{"compound": "Ba2Rh3AgSn4", "space_group": "P-4m2", "method": "r²SCAN", "E above hull [meV per atom]": 58, "cohesive energy per atom [eV/atom]": 4.18, "density of states at the Fermi level [per eV per atom]": 0.64, "band value of the electronic specific heat coefficient [mJ/(mol K²)]": 15.0, "mass density [g/cm^3]": 8.03, "formation energy per atom including spin-orbit coupling [eV/atom]": -0.551}
{"compound": "Hf₅MgRh₆", "space_group": "Immm", "method": "r²SCAN", "E above hull [meV per atom]": 41, "cohesive energy per atom [eV/atom]": 6.41, "density of states at the Fermi level [per eV per atom]": 0.59, "band value of the electronic specific heat coefficient [mJ/(mol K²)]": 16.7, "mass density [g/cm^3]": 12.55, "formation energy per atom including spin-orbit coupling [eV/atom]": -0.899}